First-principles data

| formula | symmetry | method | result |
|---|---|---|---|
| BaLaCuS3 | Pnma, orthorhombic | r²SCAN | unit cell volume 570.5 Å³; number of formula units Z 4; volume per atom 23.77 Å³ |
| ZrTiZn4 | Pmmm, orthorhombic | SevenNet-l3i5 (machine-learned potential) | unit cell volume 98.21 Å³; number of formula units Z 1 |
| RhCu7 | Fm-3m | r²SCAN | unit cell volume (32 atoms) 378.3 Å³ |
| Au2InGa2 | P63/mmc, hexagonal | rev-vdW-DF2 | unit cell volume (Z = 2) 207.2 Å³; volume per atom 20.72 Å³ |
| rock-salt tantalum carbide | Fm-3m, cubic | GGA-PBEsol | unit cell volume 87.53 Å³; number of formula units Z 4 |
| CdPb2Se3 | P-3m1, trigonal | HISS+SOC | unit cell volume 160.5 Å³; number of formula units Z 1 |
| MgIn3 | I4/mmm, tetragonal | PET-OMat-S (machine-learned potential) | unit cell volume (8 atoms) 203.1 Å³ |
| Lu5HfN6 | C2/m, monoclinic | PET-OMat-S (machine-learned potential) | unit cell volume 311.9 Å³; number of atoms in the cell 24 |
| 12442-type KCa2Fe4As4F2 | - | r²SCAN | unit cell volume 477.9 Å³; number of formula units Z 2; volume per atom 18.38 Å³ |
| WCu2In | P4/mmm | HSE | unit cell volume (Z = 1) 59.70 Å³ |
| CoGaSn2Sb3 | P-1 | r2SCAN+rVV10 | unit cell volume 768.3 Å³; number of formula units Z 4; volume per atom 27.44 Å³ |
| Ti5Co3 | P4/mmm | r²SCAN | unit cell volume 113.5 Å³; number of atoms in the cell 8 |
| tungsten oxytetrafluoride (WOF4) | P-1, triclinic | rVV10 | unit cell volume (Z = 4) 340.8 Å³ |
| Rb2IBrF2 | Cmcm, orthorhombic | HSE | unit cell volume 710.5 Å³; number of atoms in the cell 24; volume per atom 29.60 Å³ |
| tin selenohypodiphosphate (Sn2P2Se6) | P21/c, monoclinic | GGA-PBE | unit cell volume (20 atoms) 544.4 Å³ |
| InGa2N3 | Cm, monoclinic | GFN1-xTB (tight binding) | unit cell volume (Z = 4) 342.0 Å³; volume per atom 14.25 Å³ |